Simulation summary

Formula & Space group & Case & Theory & Remark & Result & measured \\
\hline
tetragonal Ga$_2$NiFe & P4/mmm & Al-on-Ga substitution, 1 in 16 & SevenNet-l3i5 (machine-learned potential) & - & ΔE$_{sub}$ -0.62 eV & - \\
film of crystalline TiW on amorphous ZrO$_2$, interfacial oxygen 4.5 nm⁻² & - & - & r²SCAN & a learned potential made the glass & vacuum work function of the electrode cleaved from the insulator 4.905 eV; work of separation with slabs frozen at the interface geometry 3.545 J m-2 & - \\
TiAl3-type InPd$_3$ & I4/mmm & Ti-on-In substitution, 1 in 8 & r2SCAN+SOC & - & ΔE$_{sub}$ -0.34 eV & - \\
La2O2(CN2) & P-3m1 & - & r²SCAN & - & number of 2p electrons per oxygen atom in filled states 4.7; centroid of the occupied O 2p PDOS (E$_{VBM}$ = 0) -1.65 eV; number of 2p electrons per nitrogen atom in filled states 3.9; centroid of the occupied N 2p PDOS (E$_{VBM}$ = 0) -2.58 eV & - \\
orthorhombic LiKCsI$_3$ & Cmcm & - & r2SCAN+rVV10 & - & Li–I nearest-neighbor distance 2.74 Å; K–I nearest-neighbor distance 3.35 Å; Cs–I nearest-neighbor distance 3.86 Å & - \\
In2SnSe5 & P1 & - & r2SCAN+rVV10 & - & mean Bader effective charge Q$_B$ of In 1.11 e; mean Bader effective charge Q$_B$ of Sn 1.23 e; mean Bader effective charge Q$_B$ of Se -0.69 e & - \\
monoclinic InCoBaO$_4$ & C2/c & - & PET-OMat, harmonic, on a structure that the potential relaxed and DFT didn't & - & lowest Γ-point optical phonon frequency from a machine-learned potential (negative if imaginary) 47 1/cm; highest zone-centre mode wavenumber from an ML force field neglecting LO/TO splitting 693 1/cm; lowest cell-doubling zone-boundary phonon frequency (MLIP, imaginary modes shown as negative) 27 1/cm; frequency of the most unstable phonon mode with a machine-learned interatomic potential (negative, or 0 if all modes are stable) 0 1/cm; phonon ω$_{max}$ (MLIP) 695 1/cm; average vibrational frequency calculated with a machine-learned force field 269 1/cm & - \\
Ni3CdN & Pm-3m & (111) surface, ending in half a plane of N over Ni3Cd & r²SCAN & - & surface formation energy 1.65 J m-2 & - \\
orthorhombic Mn$_2$AgTlCs$_4$Cl$_{12}$ & Cmmm & - & HSE & - & computed electronic band gap 0.00 eV & - \\
GaTe monolayer contacted by Zn(10$\bar{1}$0) & - & - & r2SCAN+rVV10 & - & vacuum level with the sheet relative to that without it -0.153 eV & - \\
monoclinic Sc$_5$GeSe$_5$ & C2/m & - & r²SCAN & - & volume-normalised absorption cross-section of a small spherical particle in water over 400–700 nm 11 μm²/μm³; volume-normalised absorption cross-section of a small spherical particle in water over 700–1350 nm 4.8 μm²/μm³ & - \\
Ca2PtIn3 & P63/mmc & - & r²SCAN & - & bulk modulus B$_0$ 67 GPa & - \\
tetragonal Mn$_3$BeTe$_4$ & P$\bar{4}$m2 & - & r²SCAN & not the ground state & V/N 29.8 Å³/atom & - \\
hexagonal TiLaGe$_3$ & P6$_3$/mmc & neutral vacancy on the Ge sublattice, 30-atom cell & r²SCAN & - & average DOS within approximately ±0.4 eV of the Fermi level 0.383 states/eV per atom & - \\
monoclinic CuNaKBr$_3$ & P2$_1$/m & - & r2SCAN+rVV10 & - & distance to the convex hull 28 meV atom⁻¹; E$_{coh}$ per atom 3.12 eV atom⁻¹; density 3.66 g/cm^3 & - \\
rhombohedral SnMnBi$_2$O$_6$ & R3 & - & HSE & - & largest magnitude of the magnetisation integrated over one Mn-centred atomic sphere 4.19 μ_B & - \\
triclinic C$_8$H$_{11}$N$_5$O$_4$ & P$\bar{1}$ & - & r2SCAN+rVV10 & - & mean Bader effective charge Q$_B$ of C 0.99 e; mean Bader effective charge Q$_B$ of H 0.34 e; mean Bader effective charge Q$_B$ of O -1.25 e; mean Bader effective charge Q$_B$ of N -1.33 e & - \\
calcite calcium carbonate & - & (10$\bar{1}$1) surface, outermost layer a half layer of CaO$_2$, subsurface CO, from the bulk band edges & HSE & - & surface electron affinity (EA) 0.13 eV & - \\
Nb2SbO7F & Cmmm & - & r²SCAN & has imaginary modes; without LO-TO splitting & maximum zone-center phonon frequency (no LO-TO splitting) 860 1/cm & - \\
rhombohedral YbCaAsCl & R3m & - & r2SCAN+rVV10 & - & absorptive part of the interband relative permittivity at 0.5 eV 9.4; absorptive part of the interband relative permittivity at 0.75 eV 6.1; absorptive part of the interband relative permittivity at 1 eV 4.8; absorptive part of the interband relative permittivity at 1.25 eV 2.7; absorptive part of the interband relative permittivity at 1.5 eV 2.0; absorptive part of the interband relative permittivity at 2 eV 2.0 & - \\
monoclinic BiRbGeS$_4$ & P2$_1$/c & - & r2SCAN+rVV10 & - & distance to the convex hull 0.0 meV atom⁻¹; E$_{coh}$ per atom 3.59 eV atom⁻¹; density 4.37 g/cm^3; ΔH$_f$ (incl. SOC) -0.721 eV atom⁻¹ & BiRbGeS4 (monoclinic): density = 4.287 g/cm³ (153 K, calculated from X-ray cell) \\
orthorhombic PNF$_2$ & Cmc2$_1$ & Li interstitial defect, in the growth that favours it most & r2SCAN+rVV10 with HSE06 band edges & further charges may be stable & E$_{form}$ at the VBM (q = +1) -1.04 eV & - \\
tetragonal GaAuAgMn & P$\bar{4}$m2 & - & r²SCAN & - & ⟨V$_{Bader}$⟩(Mn) 11.7 Å3; ⟨V$_{Bader}$⟩(Ag) 17.6 Å3; ⟨V$_{Bader}$⟩(Au) 21.9 Å3; ⟨V$_{Bader}$⟩(Ga) 14.2 Å3 & - \\
CaAg2Te2 & P-3m1 & - & HSE06 + SOC & - & intrinsic Seebeck coefficient at 900 K -477 μV/K & - \\